## trigonal TaHS [P-3m1, No. 164]
r2SCAN+rVV10 results
interband part of Im ε(ω) at a photon energy of 0.5 eV: 9.6
interband part of Im ε(ω) at a photon energy of 0.75 eV: 7.5
interband part of Im ε(ω) at a photon energy of 1 eV: 7.1
interband part of Im ε(ω) at a photon energy of 1.25 eV: 6.5
interband part of Im ε(ω) at a photon energy of 1.5 eV: 5.9
interband part of Im ε(ω) at a photon energy of 2 eV: 8.3

## monoclinic Au2ZnSn [P2_1/m, No. 11]
r2SCAN results
unscreened plasma frequency: 7.44 eV
√⟨v_F²⟩: 11.1 ×10⁵ m/s
product of resistivity and mean free path: 10.3 ×10⁻¹⁶ Ω m²
lowest plasma frequency ωp: 6.73 eV
Drude plasma energy (maximum over directions): 7.78 eV
ρ0λ along the best axis: 9.55 ×10⁻¹⁶ Ω m²

## Ti2Ru2CoCuAl2 [P-4m2], P-4m2 order with 100% unlike pairs
PBEsol results
volume: 13.2 Å³ per atom

## orthorhombic BaMg2Al [Cmcm, No. 63]
r2SCAN results
⟨V_Bader⟩(Ba): 33.1 Å^3
⟨V_Bader⟩(Mg): 17.9 Å^3
⟨V_Bader⟩(Al): 53.5 Å^3